- double perovskite LiLa2RuO6: hybrid DFT (HSE06) theoretical E_g^dir 2.57 eV, crystal density 6.52 g/cm^3, decomposition energy (negative if stable) -44 meV/atom
- ThOS (space group P4/nmm), holes: HSE06 + SOC thermoelectric power at 600 K and a carrier density of 1e+18 cm⁻³ 589 μV K⁻¹, thermoelectric power at 600 K and a carrier density of 1e+19 cm⁻³ 392 μV K⁻¹, thermoelectric power at 600 K and a carrier density of 1e+20 cm⁻³ 203 μV K⁻¹, thermoelectric power at 600 K and a carrier density of 1e+21 cm⁻³ 67 μV K⁻¹
- La4Ir3Pd (space group Pmm2): DFT (r2SCAN) (remark: metallic, and in good metals electrons carry most of the heat) B/G 4.10, v_l 3.36 km s⁻¹, v_t 1.44 km s⁻¹, mean sound velocity v_m 1.63 km s⁻¹, Debye temp. 167 K, lower limit of lattice thermal conductivity 0.41 W/(m K)
- NaLa2PaS6 (space group R3): r²SCAN+rVV10 E above hull 79 meV/atom, cohesive energy of the solid 5.57 eV/atom, crystal density 4.44 g/cm^3, formation energy E_f calculated with spin–orbit coupling (SOC) -2.085 eV/atom
- TaWReS6, Cl substituting for S (ClS) (next to 1 Re and 2 W) in a sheet, 1 out of 30: DFT-PBEsol (remark: doubtful) E_vac − E_CBM 4.4 eV
- Ba2CrNbO6 (space group R-3m), temperature: 300: hybrid DFT (HSE06) fractional four-phonon scattering rate Γ_4/Γ_tot of heat-carrying phonons at 300 K from the HSE06 Boltzmann transport equation (BTE) 12.5 %, phonon MFP at 50% of cumulative κ_L at 300 K from the HSE06 Boltzmann transport equation 20.1 nm
- Ta2VF12 (space group P-1): hybrid DFT (HSE06) theoretical electronic band gap 3.0 eV
- corundum-type In2O3 (space group R-3c), (11-20) face, 11.0-Å-thick slab: DFT (r2SCAN) surface energy per unit area 1.5 J m⁻²